Simulation summary

Q: What does r²SCAN + SOC give for holes in SrHg2Sn2 in C2/m (remark: The undoped crystal's own electrons and holes change the coefficient by 10 μV/K or more up to 10²¹ per cm³ at 300 K, up to 10²¹ at 600 K and up to 10²¹ at 900 K, and the second set's often at heavier doping and lower temperature too. Those values, of which some even have their sign reversed, hang on the overlap, and on giving electrons and holes the same relaxation time. r2SCAN can close a real gap)?
A: The S (300 K, doping 1e+18 cm⁻³) is -3 μV K⁻¹, the S (300 K, doping 1e+19 cm⁻³) is -3 μV K⁻¹, the S (300 K, doping 1e+20 cm⁻³) is -4 μV K⁻¹ and the S (300 K, doping 1e+21 cm⁻³) is -7 μV K⁻¹.

Task: estimate the HSE06 + SOC result for holes in BaAgScSe2S in Cmcm.
Answer: S (300 K, doping 1e+18 cm⁻³) 424 μV K⁻¹, S (300 K, doping 1e+19 cm⁻³) 234 μV K⁻¹, S (300 K, doping 1e+20 cm⁻³) 99 μV K⁻¹ and S (300 K, doping 1e+21 cm⁻³) 36 μV K⁻¹

Q: What does r²SCAN + SOC give for electrons in KInTe2 in I4/mcm?
A: The S (300 K, doping 1e+18 cm⁻³) is -341 μV K⁻¹, the S (300 K, doping 1e+19 cm⁻³) is -159 μV K⁻¹, the S (300 K, doping 1e+20 cm⁻³) is -73 μV K⁻¹ and the S (300 K, doping 1e+21 cm⁻³) is -46 μV K⁻¹.

Q: What does HSE06 + SOC give for p-type conduction in tetragonal Al2Te5 in I4/m?
A: The S (300 K, doping 1e+18 cm⁻³) is 635 μV K⁻¹, the S (300 K, doping 1e+19 cm⁻³) is 437 μV K⁻¹, the S (300 K, doping 1e+20 cm⁻³) is 243 μV K⁻¹ and the S (300 K, doping 1e+21 cm⁻³) is 72 μV K⁻¹.

Task: estimate the HSE06 + SOC result for n-type conduction in monoclinic Cs2H6TeO6Cl2 in P2_1/c.
Answer: S (300 K, doping 1e+18 cm⁻³) -456 μV K⁻¹, S (300 K, doping 1e+19 cm⁻³) -263 μV K⁻¹ and S (300 K, doping 1e+20 cm⁻³) -101 μV K⁻¹

Task: estimate the r²SCAN + SOC result for n-type conduction in B2 RuSi (remark: The undoped crystal's own electrons and holes change the coefficient by 10 μV/K or more up to 10²¹ per cm³ at 300 K, up to 10²¹ at 600 K and up to 10²¹ at 900 K, and the second set's often at heavier doping and lower temperature too. Those values hang on the overlap, and on giving electrons and holes the same relaxation time. HSE06 gives these bands no gap).
Answer: S (300 K, doping 1e+18 cm⁻³) -10 μV K⁻¹, S (300 K, doping 1e+19 cm⁻³) -10 μV K⁻¹, S (300 K, doping 1e+20 cm⁻³) -10 μV K⁻¹ and S (300 K, doping 1e+21 cm⁻³) -6 μV K⁻¹

Q: What does HSE06 + SOC give for n-type conduction in monoclinic Ba3SrMg2Si4O14 in Cm?
A: The S (300 K, doping 1e+18 cm⁻³) is -394 μV K⁻¹, the S (300 K, doping 1e+19 cm⁻³) is -204 μV K⁻¹ and the S (300 K, doping 1e+20 cm⁻³) is -63 μV K⁻¹.

Q: What does HSE06 + SOC give for holes in PbZr3O7 in P21/m?
A: The S (300 K, doping 1e+18 cm⁻³) is 662 μV K⁻¹, the S (300 K, doping 1e+19 cm⁻³) is 464 μV K⁻¹, the S (300 K, doping 1e+20 cm⁻³) is 266 μV K⁻¹ and the S (300 K, doping 1e+21 cm⁻³) is 79 μV K⁻¹.

Task: estimate the HSE06 + SOC result for n-type conduction in monoclinic SnTeSe4 in P2/m.
Answer: S (300 K, doping 1e+18 cm⁻³) -323 μV K⁻¹, S (300 K, doping 1e+19 cm⁻³) -176 μV K⁻¹ and S (300 K, doping 1e+20 cm⁻³) -51 μV K⁻¹

Q: What does r²SCAN + SOC give for holes in Sc2S3 in C2/c?
A: The S (300 K, doping 1e+18 cm⁻³) is 436 μV K⁻¹, the S (300 K, doping 1e+19 cm⁻³) is 248 μV K⁻¹, the S (300 K, doping 1e+20 cm⁻³) is 120 μV K⁻¹ and the S (300 K, doping 1e+21 cm⁻³) is 70 μV K⁻¹.

Task: estimate the HSE06 + SOC result for n-type conduction in orthorhombic Na3AlP2 in Ibam.
Answer: S (300 K, doping 1e+18 cm⁻³) -479 μV K⁻¹, S (300 K, doping 1e+19 cm⁻³) -284 μV K⁻¹, S (300 K, doping 1e+20 cm⁻³) -112 μV K⁻¹ and S (300 K, doping 1e+21 cm⁻³) -35 μV K⁻¹

Q: What does HSE06 + SOC give for n-type conduction in orthorhombic CaTiO3 in Imma?
A: The S (300 K, doping 1e+18 cm⁻³) is -551 μV K⁻¹, the S (300 K, doping 1e+19 cm⁻³) is -356 μV K⁻¹, the S (300 K, doping 1e+20 cm⁻³) is -183 μV K⁻¹ and the S (300 K, doping 1e+21 cm⁻³) is -84 μV K⁻¹.

Q: What does r²SCAN + SOC give for holes in Y2MgPdO6 in P21/c?
A: The S (300 K, doping 1e+18 cm⁻³) is 657 μV K⁻¹, the S (300 K, doping 1e+19 cm⁻³) is 460 μV K⁻¹, the S (300 K, doping 1e+20 cm⁻³) is 273 μV K⁻¹ and the S (300 K, doping 1e+21 cm⁻³) is 127 μV K⁻¹.

Q: What does r²SCAN + SOC give for n-type conduction in rhombohedral Ga7Se10 in R32?
A: The S (300 K, doping 1e+18 cm⁻³) is -542 μV K⁻¹, the S (300 K, doping 1e+19 cm⁻³) is -359 μV K⁻¹, the S (300 K, doping 1e+20 cm⁻³) is -216 μV K⁻¹ and the S (300 K, doping 1e+21 cm⁻³) is -61 μV K⁻¹.

Task: estimate the HSE06 + SOC result for n-type conduction in monoclinic Nb2O3 in C2/c.
Answer: S (300 K, doping 1e+18 cm⁻³) 1 μV K⁻¹, S (300 K, doping 1e+19 cm⁻³) 1 μV K⁻¹, S (300 K, doping 1e+20 cm⁻³) 1 μV K⁻¹ and S (300 K, doping 1e+21 cm⁻³) -2 μV K⁻¹

Q: What does HSE06 + SOC give for p-type conduction in rhombohedral BaTiO3?
A: The S (300 K, doping 1e+18 cm⁻³) is 741 μV K⁻¹, the S (300 K, doping 1e+19 cm⁻³) is 542 μV K⁻¹, the S (300 K, doping 1e+20 cm⁻³) is 346 μV K⁻¹ and the S (300 K, doping 1e+21 cm⁻³) is 160 μV K⁻¹.